Q: What does r²SCAN+D4 give for Bi₄As₄O₁₁S [P1]?
A: The volume of the conventional unit cell is 324.0 Å³ and the number of formula units Z is 1.